Simulation summary

formula  space group  system  theory  remark  result  lab value
orthorhombic Nb2TaTi6  Ibam  -  DFT-r2SCAN  -  R at λ = 450 nm 57 %; R at λ = 550 nm 61 %; R at λ = 633 nm 61 %; R at λ = 650 nm 61 %  -
cubic antiperovskite Ca3GeO  Pm-3m  -  DFT-r2SCAN  -  hull distance 0.0 meV atom⁻¹; atomization energy per atom 4.34 eV/atom; crystallographic density D_x 3.33 g/cm^3  -
orthorhombic Sn2MnHf  Cmmm  spin polarisation off  DFT-r2SCAN  -  formation energy per atom 0.1 eV/atom  -
monoclinic C10H8Br2HgN2S2  C2/c  -  r²SCAN+rVV10  -  per-atom electron population of the occupied C(2p) states 2.8; occupied C 2p band centre relative to the VBM -4.84 eV; per-atom electron population of the occupied S(3p) states 3.8; occupied S 3p band centre relative to the VBM -2.81 eV; per-atom electron population of the occupied Br(4p) states 5.6; occupied Br 4p band centre relative to the VBM -0.94 eV  -
monoclinic VNbSe6  Pm  double counting: fixed, bands: pbesol, kelvin: 600  PBEsol+DMFT at 600 K with a fixed double counting  -  magnetic-ion contribution to the states at the poorer edge of the DMFT gap (0 if there is no gap or a wide band sets it) 0.00 %  -
yttrium aluminum garnet (Al5Y3O12)  -  -  HSE06+D3  of the electrons alone, at long wavelengths  refractive index n 1.82; birefringence 0.000  refractive index 1.81 (garnet, at 1064 nm)
monoclinic VTl2F6  C2/m  -  r²SCAN+U shifted to the HSE06 gap  -  zero-frequency electronic refractive index 1.78; optical dielectric constant 3.18; refractive index at 589 nm 1.82; Δn (long-wavelength limit) 0.048; Δn at 589 nm 0.051; ν_d 33  -
monoclinic Au2Ca3Sr4  C2/m  -  DFT-r2SCAN  -  formation energy per atom -0.4 eV/atom  -
monoclinic CrTiNa2S4  P2/m  -  DFT-r2SCAN  -  min. optical phonon freq. at Γ (imag. as negative) 124.2 cm-1  -
rhombohedral NiCoIn2Sb2  R3m  under biaxial strain of +1% in the (10-10) plane, other dimensions fixed  DFT-PBEsol  -  min. optical phonon freq. at Γ (imag. as negative) 74.00 cm-1  -
monoclinic PaInI6  C2/m  -  r²SCAN+rVV10  -  distance between the nearest protactinium and iodine atoms 2.93 Å; distance between the nearest indium and iodine atoms 3.32 Å  -
triclinic Mo2Rb2O7  P-1  -  DFT-r2SCAN  -  CBM effective mass 8.70 mₑ  -
EuAgSeF  P4/nmm  +1% uniaxial strain along [110]  DFT-r2SCAN  without LO-TO splitting  highest-frequency Γ mode without LO–TO splitting 280 cm-1  -
monoclinic CaSr5Se6  C2/m  -  r²SCAN+rVV10  -  mean Bader atomic volume of strontium 19.3 Å^3; mean Bader atomic volume of calcium 14.5 Å^3; mean Bader atomic volume of selenium 40.7 Å^3  -
hexagonal BiSeBr  P63mc  nanosheet, layer count 2  r²SCAN+D3(BJ)  -  cleavage energy E_cl 0.3 J/m2  -
4H-SiC  P63mc  Sn on C's site, site 2b at 1/3 2/3 0.44  r²SCAN with HSE06 band edges  -  ε(3+/2+) − E_v 0.28 eV; E_c − ε(3+/2+) 2.86 eV; ε(2+/+) − E_v 0.58 eV; E_c − ε(2+/+) 2.56 eV; ε(+/0) − E_v 1.11 eV; E_c − ε(+/0) 2.03 eV  -
orthorhombic ZnHf4N2  Cmcm  -  DFT-r2SCAN  -  formation energy per atom -1.2 eV/atom  -
Na2AgCaBr5  Cmc21  -  r²SCAN + spin-orbit coupling  -  electronic band gap at the r2SCAN+SOC level 3.33 eV  -
AlSiCN  P3m1  holes  HSE06 + spin-orbit coupling  -  maximum PF/τ at 300 K 15 ×10¹⁰ W/(m K² s); maximum PF/τ at 600 K 39 ×10¹⁰ W/(m K² s); maximum PF/τ at 900 K 63 ×10¹⁰ W/(m K² s)  -
orthorhombic Cr2CoSeS3  Imm2  at 300 kelvin  DFT-r2SCAN  -  median phonon MFP for thermal transport 170 nm; median group velocity of heat-carrying phonons 3.1 km s⁻¹; median relaxation time τ of the heat carriers 46 ps  -
orthorhombic Zr2GdLaO7  Imma  -  DFT-r2SCAN  -  electron effective mass along the b axis 0.94 mₑ; electron effective mass along c 1.0 mₑ; electron m* (∥ a) 1.1 mₑ  -
Sc2CuGa3  Pmm2  -  DFT-r2SCAN  -  calculated band gap 0.0 eV  -
rhombohedral Ta2WVC4  R-3m  -  DFT-PBEsol  -  reflectivity at 589 nm 51.91 %; refractive index at 589 nm 2.485; absorption index k at 589 nm 2.920; refractive index at 193 nm 2.140; absorption index k at 193 nm 2.378  -
orthorhombic Au3Ca8As2  Cmmm  -  DFT-r2SCAN  -  Fermi-level DOS including spin-orbit effects 0.46 per eV per atom  -